First-principles data

r²SCAN gives TlThF₅ [P2₁/c, monoclinic] a quadrupole coupling of ²²⁹Th of 1208.1 MHz.